SrAuCuSi2 (strontium gold copper silicide) in I-4m2, #119 by MS0 -> formation energy -0.4 eV per atom
Ti-V-W-Hg compound TiV4W8Hg2 in C2/m, #12 by r2SCAN -> formation energy -0.1 eV per atom
MgZn2O3 in Immm by r2SCAN -> formation energy -2.0 eV per atom
Sc5In2Si (scandium indium silicide) in I4/mcm, #140 by r2SCAN -> formation energy -0.6 eV per atom
Sc-Pd-Ga compound Sc2PdGa in P4/mmm, #123 by r2SCAN -> formation energy -0.8 eV per atom
Rh2VSn in I4/mmm by PBE -> formation energy -0.4 eV per atom
Ca-La-Ag compound Ca5LaAg6 in Cmmm, #65 by r2SCAN -> formation energy -0.3 eV per atom
Al8PAs6Sb in R3m, #160 by PBEsol -> formation energy -0.4 eV per atom
CaCu2GaGe (calcium copper gallium germanide) in Imm2, #44 by r2SCAN -> formation energy -0.3 eV per atom
MgTi3N (magnesium titanium nitride) in Pm-3m, #221 by PBEsol -> formation energy -0.8 eV per atom
Ba-Sr-Ca compound Ba5SrCa5 in P-6m2, #187 by r2SCAN -> formation energy 0.1 eV per atom
Mg4IrAuIn2 in P-6m2 by vdW-DF-cx (remark: doubtful: it includes the strain energy of another functional's geometry) -> formation energy -0.3 eV per atom
TlGa4AlSb6 in P3m1 by r2SCAN+D3(BJ)+SOC -> formation energy -0.1 eV per atom
NaPu2F6 (sodium plutonium fluoride) in I4/mmm, #139 by r2SCAN -> formation energy -3.7 eV per atom
Nb-Ir-Co compound NbIr2Co in P4/mmm, #123 by PET-OMat-S (machine-learned potential) -> formation energy -0.4 eV per atom
InAl2P2Sb in Cm, #8 by PBEsol -> formation energy -0.3 eV per atom
Ge2Sn3S6Se4 in P3m1 by LDA (remark: doubtful: it includes the strain energy of another functional's geometry) -> formation energy -0.3 eV per atom
MgSi0.625Ge0.375P2 in I-42d, #122, configurationally random alloy by r2SCAN -> formation energy -0.5 eV per atom
Zr2GaAl3 in R-3m by PBEsol -> formation energy -0.6 eV per atom
Co-Cu-Al compound CoCu4Al5 in C2/m, #12 by LDA (remark: doubtful: it includes the strain energy of another functional's geometry) -> formation energy -0.3 eV per atom
C14H20ClIrN2S in P-1, #2 by r2SCAN+rVV10 -> formation energy -0.1 eV per atom
SrPtAuBi2 in P21/m by r2SCAN+rVV10 -> formation energy -0.5 eV per atom
Mn-Rh-Pb compound Mn2RhPb in I-4m2, #119 by PBEsol -> formation energy 0.2 eV per atom
C11H10O4 in P-1, #2 by r2SCAN+rVV10 -> formation energy -0.3 eV per atom